Cs3RbHg2Sn2 in Pm / r2SCAN / cell volume V: 363.8 Å³ / number of formula units Z: 1 / volume per atom: 45.48 Å³
In3PAs2 in P-3m1 / MACE-MPA-0 (machine-learned potential) / cell volume V: 135.8 Å³ / number of formula units Z: 1
ZrNb2V3N6 in P3m1 / RPBE / cell volume V (Z = 1): 122.2 Å³
Hf5Ti2B2 in Pmmn / r2SCAN / cell volume V (72 atoms): 1240 Å³
VTe4 in P4/nbm / r2SCAN+rVV10 / cell volume V (10 atoms): 283.8 Å³
ThZnSbN in P4/nmm / r2SCAN / cell volume V (Z = 2): 169.4 Å³
TiHf₂B₆ in P6/mmm, No. 191 / r2SCAN / cell volume V (9 atoms): 84.87 Å³
PdRe₂Ta₁₄Se₂ in I4/mmm, No. 139 / r2SCAN / cell volume V (Z = 2): 681.0 Å³
pyrochlore Y2Ti2O7 in Fd-3m / HSE06 / cell volume V (Z = 8): 1020 Å³
RhNiCuAl in Pmmm / PET-OMat-S (machine-learned potential) / cell volume V (Z = 1): 49.97 Å³ / volume per atom: 12.49 Å³
Zr₃GeO₈ in I4̄2m, No. 121 / r2SCAN / cell volume V (24 atoms): 264.2 Å³ / volume per atom: 11.01 Å³
CrTi₈B₁₈ in P6/mmm, No. 191 / r2SCAN / cell volume V (Z = 1): 227.3 Å³ / volume per atom: 8.420 Å³
Mg2Zn3Se3Te2 in Cm / PBEsol / cell volume V (20 atoms): 522.9 Å³
La₂RaO₄ in Pnma, No. 62 / r2SCAN / cell volume V (Z = 4): 518.8 Å³
TiZrO₂ in P6̄, No. 174 / r2SCAN / cell volume V: 137.8 Å³ / number of atoms in the cell: 12 / volume per atom: 11.48 Å³
HfMnSi in P-62m / r2SCAN / cell volume V: 141.4 Å³ / number of atoms in the cell: 9
InGa2AlAs4 in I-42m / rVV10 / cell volume V (16 atoms): 406.9 Å³
beta-indium(II) selenide in P6₃/mmc, No. 194 / r2SCAN+rVV10 / cell volume V (Z = 4): 236.6 Å³
Sn₂Au₃Ge in Cmc2₁, No. 36 / r2SCAN / cell volume V (24 atoms): 536.6 Å³
rock-salt bismuth monoselenide / PET-OMat-S (machine-learned potential) / cell volume V (8 atoms): 232.0 Å³
Tl5At2F3 in C2/m / r2SCAN+rVV10 / cell volume V: 565.2 Å³ / number of formula units Z: 2
Ru₅TaSi₄ in P4/mmm, No. 123 / HSE06 / cell volume V (10 atoms): 128.4 Å³ / volume per atom: 12.84 Å³
Al₃CuRu₂ in P4/mmm, No. 123 / PET-OMat-S (machine-learned potential) / cell volume V (6 atoms): 81.05 Å³
MnSb2Te4 in R-3m / r2SCAN+rVV10 / cell volume V (hexagonal axes): 640.3 Å³ / number of atoms in the cell: 21 / volume per atom: 30.49 Å³
CuLaO₃ in Imma, No. 74 / r2SCAN / cell volume V (Z = 4): 229.6 Å³
NiCoB in Fmmm, No. 69 / PBEsol / cell volume V: 201.3 Å³ / number of atoms in the cell: 24
YAl3N4 in C2/m / MACE-MPA-0 (machine-learned potential) / cell volume V (16 atoms): 169.0 Å³
W₃Ca₃N₅ in P1̄, No. 2 / r2SCAN / cell volume V (Z = 2): 328.5 Å³
LiGd2MoO6 in P-1 / r2SCAN / cell volume V (20 atoms): 258.4 Å³
TiTaSi₄ in F222, No. 22 / MACE-MPA-0 (machine-learned potential) / cell volume V: 344.7 Å³ / number of formula units Z: 4
magnesium orthotellurate in R3̄, No. 148 / r2SCAN / cell volume V (hexagonal axes): 661.2 Å³ / number of atoms in the cell: 60
Fr2AsOClF4 in I4mm / PBEsol / cell volume V (Z = 2): 427.1 Å³